At the r2SCAN+rVV10 level, a-Ta0.5Ti0.5O2.25 (remark: a learned potential made the glass; this method failed its lab check; its conductivities tend to be low) shows a harmonic (Allen-Feldman) thermal conductivity at 600 K of 1.01 W m⁻¹ K⁻¹.

At the r2SCAN+rVV10 level, amorphous Ge36Te39S25 (remark: a learned potential made the glass; this method failed its lab check; its conductivities tend to be low) shows a harmonic (Allen-Feldman) thermal conductivity at 600 K of 0.145 W m⁻¹ K⁻¹.

According to r2SCAN+rVV10, a-As50Se8Te42 (remark: a learned potential made the glass; this method failed its lab check; its conductivities tend to be low) has a harmonic (Allen-Feldman) thermal conductivity at 600 K of 0.136 W m⁻¹ K⁻¹.

At the r2SCAN+rVV10 level, a-Ta0.76Si0.24O2.38 (remark: a learned potential made the glass; this method failed its lab check; its conductivities tend to be low) shows a harmonic (Allen-Feldman) thermal conductivity at 600 K of 0.740 W m⁻¹ K⁻¹.

According to r2SCAN+rVV10, amorphous Si83Zr9Al8 oxide (remark: a learned potential made the glass; the cells have voids; this method failed its lab check; its conductivities tend to be low) has a harmonic (Allen-Feldman) thermal conductivity at 100 K of 0.403 W m⁻¹ K⁻¹, a harmonic (Allen-Feldman) thermal conductivity at 150 K of 0.553 W m⁻¹ K⁻¹, a harmonic (Allen-Feldman) thermal conductivity at 200 K of 0.658 W m⁻¹ K⁻¹, a harmonic (Allen-Feldman) thermal conductivity at 250 K of 0.735 W m⁻¹ K⁻¹, a harmonic (Allen-Feldman) thermal conductivity at 400 K of 0.874 W m⁻¹ K⁻¹ and a harmonic (Allen-Feldman) thermal conductivity at 500 K of 0.925 W m⁻¹ K⁻¹.

According to r2SCAN+rVV10, a-Zn0.63Ga0.37O1.185 (remark: a learned potential made the glass; this method failed its lab check; its conductivities tend to be low) has a harmonic (Allen-Feldman) thermal conductivity at 600 K of 0.854 W m⁻¹ K⁻¹.

At the r2SCAN+rVV10 level, a-As0.5Sb0.2Te0.3 (remark: a learned potential made the glass; this method failed its lab check; its conductivities tend to be low) shows a harmonic (Allen-Feldman) thermal conductivity at 600 K of 0.159 W m⁻¹ K⁻¹.

According to r2SCAN+rVV10, a-Si0.58H0.42 (ρ = 1.776 g/cm³) (remark: a learned potential made the glass; this method failed its lab check; its conductivities tend to be low) has a harmonic (Allen-Feldman) thermal conductivity at 100 K of 0.271 W m⁻¹ K⁻¹, a harmonic (Allen-Feldman) thermal conductivity at 150 K of 0.340 W m⁻¹ K⁻¹, a harmonic (Allen-Feldman) thermal conductivity at 200 K of 0.384 W m⁻¹ K⁻¹, a harmonic (Allen-Feldman) thermal conductivity at 250 K of 0.414 W m⁻¹ K⁻¹, a harmonic (Allen-Feldman) thermal conductivity at 400 K of 0.459 W m⁻¹ K⁻¹ and a harmonic (Allen-Feldman) thermal conductivity at 500 K of 0.473 W m⁻¹ K⁻¹.